Calculated properties

When trigonal V3MoS5Se3 (No. 156) is calculated with r2SCAN+D3(BJ), the conventional cell volume (12 atoms) is 222.9 Å³. When hexagonal trititanium aluminide (Ti3Al) (No. 194) is calculated with SevenNet-l3i5 (machine-learned potential), the conventional cell volume is 133.4 Å³, the number of formula units Z is 2 and the volume per atom is 16.68 Å³. We ran DFT (r2SCAN) on B20 iron monogermanide and found that its conventional cell volume is 105.4 Å³ and its number of formula units Z is 4. We ran DFT (r2SCAN) on hexagonal SrCuGe (No. 187) and found that its conventional cell volume is 69.93 Å³ and its number of atoms in the cell is 3. We ran hybrid DFT (HSE06) on NiB4 (R-3m) and found that its conventional cell volume (hexagonal axes) is 107.8 Å³, its number of formula units Z is 3 and its volume per atom is 7.190 Å³. We ran DFT (r2SCAN) on tetragonal thallium indium sulfide (TlInS2) (No. 122) and found that its conventional cell volume is 457.1 Å³ and its number of atoms in the cell is 16. We ran hybrid DFT (HSE06) on tetragonal Cu2CdTiS4 (No. 121) and found that its conventional cell volume is 326.9 Å³, its number of formula units Z is 2 and its volume per atom is 20.43 Å³. We ran DFT (r2SCAN) on cubic Sc3NbO (No. 221) and found that its conventional cell volume is 86.85 Å³ and its number of formula units Z is 1. We ran MACE-MPA-0 (machine-learned potential) on rhombohedral V2Co3NiSi6 (No. 160) and found that its conventional cell volume (hexagonal axes) is 482.6 Å³, its number of formula units Z is 3 and its volume per atom is 13.40 Å³. When tetragonal BeLi2Cl4 (No. 121) is calculated with hybrid DFT (HSE06), the conventional cell volume (Z = 2) is 308.5 Å³. We ran hybrid DFT (HSE06) on rhombohedral RbKPb2O3 (No. 155) and found that its conventional cell volume (hexagonal axes) is 505.9 Å³ and its number of formula units Z is 3. When monoclinic BaSnO2 (No. 14) is calculated with DFT (r2SCAN), the conventional cell volume is 316.8 Å³, the number of atoms in the cell is 16 and the volume per atom is 19.80 Å³. We ran SevenNet-l3i5 (machine-learned potential) on KNp2Se6 (Immm) and found that its conventional cell volume is 500.3 Å³, its number of formula units Z is 2 and its volume per atom is 27.79 Å³. We ran hybrid DFT (HSE06) on rhombohedral VFe4AlSi2 (No. 166) and found that its conventional cell volume (hexagonal axes) is 252.1 Å³ and its number of formula units Z is 3. We ran r2SCAN+rVV10 on monoclinic Ca2PtN2 (No. 12) and found that its conventional cell volume is 145.5 Å³, its number of formula units Z is 2 and its volume per atom is 14.55 Å³. When tetragonal KRuN (No. 129) is calculated with r2SCAN+rVV10, the conventional cell volume (6 atoms) is 129.5 Å³ and the volume per atom is 21.59 Å³.